DFT-r2SCAN run on YPd₂Ga in P6₃/mmc finished: interband part of Im ε(ω) at a photon energy of 0.5 eV = 95, interband part of Im ε(ω) at a photon energy of 0.75 eV = 33, interband part of Im ε(ω) at a photon energy of 1 eV = 19, interband part of Im ε(ω) at a photon energy of 1.25 eV = 13, interband part of Im ε(ω) at a photon energy of 1.5 eV = 12, interband part of Im ε(ω) at a photon energy of 2 eV = 8.1